Within r2SCAN, Sc4ZrPt5 (space group P4/mmm) is found to have a DOS at the Fermi level of 0.68 per eV per atom.

Ba6Bi2PS (space group P21/c) was studied in r2SCAN+rVV10, where its DOS at the Fermi level equals 0.39 per eV per atom.

Ca2Zn (space group I4/mcm) was studied in r2SCAN, where its DOS at the Fermi level equals 0.78 per eV per atom.

Within r2SCAN, Y2RhSi3 (space group P6/mmm) is found to have a DOS at the Fermi level of 0.41 per eV per atom.

Y2MgPd4Ga3 (space group P-4m2) was studied in r2SCAN, where its DOS at the Fermi level equals 0.51 per eV per atom.

Within r2SCAN, Zr2Ir5AlB2 (space group P4/mbm) is found to have a DOS at the Fermi level of 0.31 per eV per atom.

Within r2SCAN+rVV10, Ba2Pt3AuSb4 (space group P-4m2) is found to have a DOS at the Fermi level of 0.49 per eV per atom.

Sc3CBi (space group Cmcm) was studied in r2SCAN, where its DOS at the Fermi level equals 0.61 per eV per atom.

LaRuRhAs2 (space group I-4m2) was studied in r2SCAN, where its DOS at the Fermi level equals 0.42 per eV per atom.

Within r2SCAN, Sc4GaSnN (space group Cmcm) is found to have a DOS at the Fermi level of 0.098 per eV per atom.

Within r2SCAN, ScPd6Zn (space group P4/mmm) is found to have a DOS at the Fermi level of 0.77 per eV per atom.

Within r2SCAN, Ca2Ir2Zn3Ga (space group Cm) is found to have a DOS at the Fermi level of 0.36 per eV per atom.